Simulation summary

LaCoNi4 (space group Cmmm)
functional: r2SCAN
density: 8.42 g/cm3

Mn2AlGe2 (space group P21/m)
functional: r2SCAN
density: 6.03 g/cm3
formation energy ΔEcp relative to the most competing phases: 106 meV per atom
cohesive energy Ec: 3.65 eV atom⁻¹
DOS at the Fermi level: 0.39 per eV per atom

La4Co3FeO12 (space group P-1)
functional: r2SCAN+U
density: 7.01 g/cm3
formation energy ΔEcp relative to the most competing phases: 7 meV per atom

TiMo7 (space group P4/mmm)
functional: r2SCAN
density: 9.57 g/cm3
formation energy ΔEcp relative to the most competing phases: 5 meV per atom
cohesive energy Ec: 5.60 eV atom⁻¹
DOS at the Fermi level: 0.49 per eV per atom

ScMg2 (space group P4/nmm)
functional: r2SCAN
density: 2.22 g/cm3
formation energy ΔEcp relative to the most competing phases: 7 meV per atom
cohesive energy Ec: 2.51 eV atom⁻¹
DOS at the Fermi level: 0.53 per eV per atom

TiW3N6 (space group P63/mcm)
functional: r2SCAN
density: 10.24 g/cm3
cohesive energy Ec: 6.46 eV atom⁻¹
DOS at the Fermi level: 0.14 per eV per atom

Ac4P3S (space group Cmmm)
functional: r2SCAN
density: 7.00 g/cm3
formation energy ΔEcp relative to the most competing phases: 2 meV per atom
cohesive energy Ec: 5.35 eV atom⁻¹
DOS at the Fermi level: 0.24 per eV per atom

RbTe4 (space group Pbcm)
functional: r2SCAN+rVV10
density: 4.90 g/cm3
formation energy ΔEcp relative to the most competing phases: 47 meV per atom
cohesive energy Ec: 2.57 eV atom⁻¹

Zn2Al2O5 (space group Pmc21)
functional: r2SCAN
density: 4.97 g/cm3
formation energy ΔEcp relative to the most competing phases: 52 meV per atom
cohesive energy Ec: 5.27 eV atom⁻¹

melt-quenched amorphous SnAlGeOx (Sn:Al:Ge = 61:23:16)
functional: r2SCAN+rVV10
remark: a learned potential made the glass
density: 5.788 g/cm3
elastic modulus: 132.404 GPa
⟨CN_cation⟩: 5.543
average distance between bonded atoms: 1.989 Å
formation energy per atom: -2.021 eV atom⁻¹

LaAgRuO4 (space group Pmc21)
functional: r2SCAN
density: 7.12 g/cm3
formation energy ΔEcp relative to the most competing phases: 33 meV per atom
cohesive energy Ec: 5.41 eV atom⁻¹
DOS at the Fermi level: 0.06 per eV per atom

SrThOs4B4 (space group F222)
functional: r2SCAN
density: 12.25 g/cm3
formation energy ΔEcp relative to the most competing phases: 18 meV per atom
cohesive energy Ec: 6.88 eV atom⁻¹
DOS at the Fermi level: 0.33 per eV per atom

Ti3C2O2 (space group R-3m)
functional: r2SCAN
density: 4.37 g/cm3
formation energy ΔEcp relative to the most competing phases: 138 meV per atom
cohesive energy Ec: 6.87 eV atom⁻¹
DOS at the Fermi level: 0.10 per eV per atom

Ba3In2O6 (space group I4/mmm)
functional: r2SCAN
density: 6.41 g/cm3
formation energy ΔEcp relative to the most competing phases: -16 meV per atom
cohesive energy Ec: 4.95 eV atom⁻¹

TbAgS2 (space group R-3m)
functional: PBEsol
density: 6.786 g/cm3
average nearest-neighbor distance: 2.731 Å
lattice parameter a: 3.993 Å
c-axis lattice parameter: 17.59 Å
⟨dNN⟩ (Ag site, 6-fold coordination): 2.735 Å

Cu4AgSn (space group F-43m)
functional: r2SCAN
density: 9.38 g/cm3
formation energy ΔEcp relative to the most competing phases: 51 meV per atom
cohesive energy Ec: 3.57 eV atom⁻¹
DOS at the Fermi level: 0.39 per eV per atom

Ca4Ti3VN8 (space group P4mm)
functional: r2SCAN
density: 3.66 g/cm3
formation energy ΔEcp relative to the most competing phases: 38 meV per atom
cohesive energy Ec: 5.64 eV atom⁻¹

melt-quenched amorphous As–Se–S (15 at.% As, 73 at.% Se and 12 at.% S)
functional: r2SCAN+rVV10
remark: a learned potential made the glass
density: 4.054 g/cm3
elastic modulus: 12.9 GPa
mean coordination number: 2.15
average distance between bonded atoms: 2.353 Å
formation energy per atom: 0.0508 eV atom⁻¹

ScSi3 (space group Cmcm)
functional: r2SCAN
density: 3.03 g/cm3
formation energy ΔEcp relative to the most competing phases: 198 meV per atom
cohesive energy Ec: 4.74 eV atom⁻¹
DOS at the Fermi level: 0.42 per eV per atom

Li6Pd2Si (space group R-3m)
functional: r2SCAN
density: 3.80 g/cm3
formation energy ΔEcp relative to the most competing phases: 22 meV per atom
cohesive energy Ec: 2.86 eV atom⁻¹
DOS at the Fermi level: 0.21 per eV per atom

RhTaO4 (space group Cmmm)
functional: r2SCAN
density: 8.63 g/cm3
formation energy ΔEcp relative to the most competing phases: 53 meV per atom
cohesive energy Ec: 6.27 eV atom⁻¹

CsRb2P (space group Fm-3m)
functional: HSE06
density: 3.682 g/cm3
average nearest-neighbor distance: 3.660 Å
lattice parameter a: 8.453 Å
⟨dNN⟩ (P site, 8-fold coordination): 3.660 Å

As3Se4 (space group R-3m)
functional: r2SCAN+rVV10
density: 5.65 g/cm3

zinc selenide (space group P4/nmm)
functional: optB86b-vdW
density: 5.37 g/cm3
formation energy ΔEcp relative to the most competing phases: 166 meV per atom
expt.: ZnSe (zincblende, F-43m): density 5.3 g/cm³ (300 K)